r2SCAN+rVV10 predicts that NiMn2P3O9F3 [Cmc21] has a cell volume V of 839.5 Å³ and a number of formula units Z of 4.
PBEsol predicts that tetragonal lanthanum niobate [I41/a] has a cell volume V (24 atoms) of 331.0 Å³.
r2SCAN+rVV10 predicts that tetragonal LiLaO2 [P4/nmm] has a cell volume V (8 atoms) of 103.6 Å³.
PBEsol predicts that tetragonal LuInOSe2 [P4/nmm] has a cell volume V (10 atoms) of 202.8 Å³.
r2SCAN+rVV10 predicts that orthorhombic Ta3Nb3Mo2WMn3 [Imm2] has a cell volume V (24 atoms) of 369.2 Å³.
r2SCAN gives tetragonal Ti2Cu2Ga [P4/mbm] a cell volume V of 144.6 Å³ and a number of formula units Z of 2.
r2SCAN gives tetragonal LaFe2In2B [P4/mmm] a cell volume V of 102.9 Å³ and a number of atoms in the cell of 6.
PBEsol predicts that trigonal MgCdTe2 [P3m1] has a cell volume V of 135.3 Å³, a number of formula units Z of 1 and a volume per atom of 33.83 Å³.
LDA predicts that SrAl2S2Se2 [Cccm] has a cell volume V of 662.3 Å³ and a number of atoms in the cell of 28.
PBE gives stannite Cu2HgGeS4 a cell volume V of 328.6 Å³ and a number of formula units Z of 2.
r2SCAN predicts that orthorhombic LaRh2Sn [Pmmn] has a cell volume V of 173.3 Å³ and a number of formula units Z of 2.
r2SCAN+rVV10 gives monoclinic BiGaZrO5 [P21/c] a cell volume V (Z = 8) of 816.0 Å³.
rev-vdW-DF2 predicts that VHfS2Se2 [P-3m1] has a cell volume V (Z = 1) of 126.3 Å³.
r2SCAN gives rhombohedral Ca4RhAg3 [R-3m] a cell volume V (hexagonal axes, Z = 3) of 565.4 Å³.
PBEsol gives monoclinic ordered YScSe1.5S0.5 [Pm] a cell volume V (8 atoms) of 166.1 Å³.
PET-OMAD-S (machine-learned potential) gives rhombohedral TiNbCSi [R3m] a cell volume V (hexagonal axes, Z = 3) of 159.3 Å³.